compound, symmetry, functional, remark, result
Zr2CSi, Pmn21, PET-OMat-S (machine-learned potential), doubtful: it relaxed to a cell whose proportions differ from the given one's by over 8%, cell volume V 133.8 Å³; number of formula units Z 2
C10H8Br2Cl2N2Pt, #2, optB88-vdW, -, cell volume V (Z = 1) 319.2 Å³
wurtzite ZnS, P63mc, r²SCAN+rVV10, -, cell volume V 77.45 Å³; number of formula units Z 2
ferroelectric LiNbO3, R3c, PBE, -, "cell volume V (hexagonal axes, 30 atoms) 327.4 Å³"